First-principles data

At the r²SCAN level, FrCm(SeO4)2 in P-3 shows a magnitude of the Cm spin magnetic moment with spin-orbit coupling of 6.23 μ_B.
At the r²SCAN+U+rVV10 level, TlBiVI6 in P312 shows an absolute local spin moment on V including SOC of 2.68 μ_B.
At the r²SCAN level, ZnNpF6·3H2O in C2/c shows an absolute local spin moment on Np including SOC of 2.49 μ_B.
At the r²SCAN level, Ti2Sb in I4/mmm shows an absolute local spin moment on Ti including SOC of 0.34 μ_B.